Simulation summary

Crystal & Space group & Case & Method & Result & lab value \\
\hline
Fe2 Ta1 Zr1 & P4/mmm & cell parameters taken from ZrTaRu$_{2}$ & PBEsol & lowest q = 0 optical phonon frequency ν$_{opt}$ (minus sign if imaginary) 79.23 cm^-1 & - \\
Al1 Ga1 In1 N3 & P6$_{3}$mc & - & PBEsol & lowest q = 0 optical phonon frequency ν$_{opt}$ (minus sign if imaginary) 54.66 cm^-1 & - \\
F4 Lu1 Rb1 & P2$_{1}$/c & - & r2SCAN & elastic shear modulus 19 GPa; E 47 GPa & - \\
La2MnN3 & Immm & at 600 K & r2SCAN & κ$_{L}$ along a 4.4 W m⁻¹ K⁻¹; lattice thermal conductivity κ$_{l}$ in the b direction 5.8 W m⁻¹ K⁻¹; c-axis phonon thermal conductivity k$_{ph}$ 4.3 W m⁻¹ K⁻¹ & - \\
Ag3 F1 O1 & P2$_{1}$/c & - & r2SCAN & formation energy relative to the convex hull 64 meV atom⁻¹; cohesive energy per atom 2.97 eV/atom; ρ$_{calc}$ 7.94 g cm⁻³ & - \\
KDP (KDP) & I$\bar{4}$2d & - & r2SCAN & electron band mass 0.52 mₑ & - \\
N2 Sc1 Ti1 & P4/mmm & - & r2SCAN & K$_{0}$ 251 GPa & - \\
MoN & P63/mmc & (10-13) surface & r2SCAN & work function φ 3.92 eV & MoN (phase not stated): work function 5.33 eV (capacitor top electrode material) \\